Calculated properties

According to DFT-PBEsol, In3GaN4 (P3m1) has a unit-cell volume of 115.7 Å³ and a number of atoms in the cell of 8.

According to DFT-HSE06, BaMg2FeH8 (P-3m1) has a unit-cell volume of 122.0 Å³, a number of formula units Z of 1 and a volume per atom of 10.17 Å³.

According to DFT-PBE, InAl2GaS6 (Cm) has a unit cell volume of 450.1 Å³ and a number of atoms in the cell of 20.

At the DFT-r2SCAN level, ZrAuSb (Pnma) shows a cell volume of 258.4 Å³ and a number of formula units Z of 4.

At the DFT (LDA) level, body-centered cubic Ta shows a volume of the unit cell of 34.38 Å³ and a number of atoms in the cell of 2.

At the DFT-r2SCAN level, CrAl8 (I4/mmm) shows a unit cell volume of 281.2 Å³ and a number of atoms in the cell of 18.

At the r2SCAN+D3 level, MoF5 (C2/m) (remark: D3 may have made this false) shows a unit-cell volume of 660.5 Å³ and a number of formula units Z of 8.

At the DFT-r2SCAN level, L12 TaIr3 shows a unit cell volume (Z = 1) of 59.55 Å³.

According to PET-OMAD-S (machine-learned potential), Li7TaO6 (R3) has a cell volume (hexagonal axes, Z = 3) of 384.5 Å³.

At the DFT-PBE level, NaScSn2O6 (I-42m) shows a unit cell volume of 249.4 Å³, a number of atoms in the cell of 20 and a volume per atom of 12.47 Å³.

At the DFT-PBEsol level, AgAl8 (I4/mmm) shows a unit cell volume (Z = 2) of 292.4 Å³.

At the DFT-PBEsol level, Sr2HfZrO6 (P4/mmm) shows a unit cell volume of 139.3 Å³, a number of atoms in the cell of 10 and a volume per atom of 13.93 Å³.